Simulation summary

## CdSb8As (space group R3m)
r²SCAN+rVV10 results
fraction of incident solar radiation absorbed by a flat surface: 25 %
localised surface plasmon Q factor (−ε1/ε2) for 633 nm light: 0.75
reflectance at 633 nm: 78 %
luminous transmittance in daylight (10 nm film): 12 %
633 nm reflectivity contrast between light polarizations: 1 points
avg. imaginary dielectric constant from band-to-band transitions (800–2500 nm): 84.3

## MgInN (space group P4/nmm)
r²SCAN+rVV10 results
fraction of incident solar radiation absorbed by a flat surface: 44 %
localised surface plasmon Q factor (−ε1/ε2) for 633 nm light: 0.13
reflectance at 633 nm: 57 %

## TiWRe2 (space group #225)
DFT (r2SCAN) results
fraction of incident solar radiation absorbed by a flat surface: 39 %
localised surface plasmon Q factor (−ε1/ε2) for 633 nm light: 0.07
reflectance at 633 nm: 59 %
luminous transmittance in daylight (10 nm film): 19 %
633 nm reflectivity contrast between light polarizations: 0 points
avg. imaginary dielectric constant from band-to-band transitions (800–2500 nm): 46.9

## TlTe2 (space group P-3m1)
r²SCAN+rVV10 results
fraction of incident solar radiation absorbed by a flat surface: 14 %
localised surface plasmon Q factor (−ε1/ε2) for 532 nm light: 3.95
reflectance at 532 nm: 90 %
luminous transmittance in daylight (10 nm film): 29 %

## LiMg2Ru (space group #225)
DFT (r2SCAN) results
fraction of incident solar radiation absorbed by a flat surface: 35 %
localised surface plasmon Q factor (−ε1/ε2) for 633 nm light: 0.41
reflectance at 633 nm: 58 %
luminous transmittance in daylight (10 nm film): 33 %
633 nm reflectivity contrast between light polarizations: 0 points
second-largest principal plasma energy ħω_p as a fraction of the largest: 1

## PtTe2 (space group #164)
r²SCAN+rVV10 results
fraction of incident solar radiation absorbed by a flat surface: 38 %
localised surface plasmon Q factor (−ε1/ε2) for 633 nm light: 0.07
reflectance at 633 nm: 61 %
luminous transmittance in daylight (10 nm film): 16 %
633 nm reflectivity contrast between light polarizations: 9 points
avg. imaginary dielectric constant from band-to-band transitions (800–2500 nm): 36.8

## Pd2Al (space group #62)
DFT (r2SCAN) results
fraction of incident solar radiation absorbed by a flat surface: 35 %
localised surface plasmon Q factor (−ε1/ε2) for 633 nm light: 0.56
reflectance at 633 nm: 64 %
luminous transmittance in daylight (10 nm film): 30 %

## YCdInSn (space group #47)
DFT (r2SCAN) results
fraction of incident solar radiation absorbed by a flat surface: 29 %
localised surface plasmon Q factor (−ε1/ε2) for 532 nm light: 0.63
reflectance at 532 nm: 66 %
luminous transmittance in daylight (10 nm film): 21 %
532 nm reflectivity contrast between light polarizations: 10 points

## Zr2CHF (space group #156)
r²SCAN+rVV10 results
fraction of incident solar radiation absorbed by a flat surface: 45 %
localised surface plasmon Q factor (−ε1/ε2) for 1550 nm light: 0.00
reflectance at 1550 nm: 61 %
1550 nm reflectivity contrast between light polarizations: 42 points

## L10 PdHg
DFT (r2SCAN) results
fraction of incident solar radiation absorbed by a flat surface: 37 %
localised surface plasmon Q factor (−ε1/ε2) for 633 nm light: 0.19
reflectance at 633 nm: 51 %
luminous transmittance in daylight (10 nm film): 32 %

## YThSe2 (space group R-3m)
DFT (r2SCAN) results
fraction of incident solar radiation absorbed by a flat surface: 35 %
localised surface plasmon Q factor (−ε1/ε2) for 633 nm light: 1.14
reflectance at 633 nm: 64 %
luminous transmittance in daylight (10 nm film): 57 %
633 nm reflectivity contrast between light polarizations: 7 points
avg. imaginary dielectric constant from band-to-band transitions (800–2500 nm): 22.4

## IrGaGe (space group F-43m)
DFT (r2SCAN) results
fraction of incident solar radiation absorbed by a flat surface: 31 %
localised surface plasmon Q factor (−ε1/ε2) for 800 nm light: 1.85
reflectance at 800 nm: 83 %
luminous transmittance in daylight (10 nm film): 37 %
800 nm reflectivity contrast between light polarizations: 0 points

## Heusler YAu2In (space group Fm-3m)
DFT (r2SCAN) results
fraction of incident solar radiation absorbed by a flat surface: 28 %
localised surface plasmon Q factor (−ε1/ε2) for 633 nm light: 1.61
reflectance at 633 nm: 80 %
luminous transmittance in daylight (10 nm film): 38 %

## SrInSn2 (space group #123)
DFT (r2SCAN) results
fraction of incident solar radiation absorbed by a flat surface: 20 %
localised surface plasmon Q factor (−ε1/ε2) for 532 nm light: 1.19
reflectance at 532 nm: 75 %
luminous transmittance in daylight (10 nm film): 22 %
532 nm reflectivity contrast between light polarizations: 14 points

## Sr3GeN (space group Pm-3m)
DFT (r2SCAN) results
fraction of incident solar radiation absorbed by a flat surface: 71 %
localised surface plasmon Q factor (−ε1/ε2) for 633 nm light: 0.00
reflectance at 633 nm: 14 %

## Y3GeC (space group #221)
r²SCAN+rVV10 results
fraction of incident solar radiation absorbed by a flat surface: 55 %
localised surface plasmon Q factor (−ε1/ε2) for 633 nm light: 0.00
reflectance at 633 nm: 44 %
luminous transmittance in daylight (10 nm film): 32 %
633 nm reflectivity contrast between light polarizations: 0 points
avg. imaginary dielectric constant from band-to-band transitions (800–2500 nm): 12.0